First-principles data

When L12 LaPd₃ (-3.6% biaxial strain in (001), no Poisson relaxation) is calculated with PBEsol, the lowest zone-centre optic mode frequency (negative when imaginary) is 114.6 1/cm, the basal-plane ρe-ph at 300 K is 5.835 μΩ-cm, the ρc (phonon-limited, 300 K) is 5.870 μΩ-cm, the electron-phonon interaction constant lambda is 0.104 and the 300 K electron mean free path is 31.90 nm.
We ran revPBE on orthorhombic perovskite BaTiO₃ (+2.4% biaxial strain in (100), no Poisson relaxation) and found that its lowest zone-centre optic mode frequency (negative when imaginary) is 71.07 1/cm.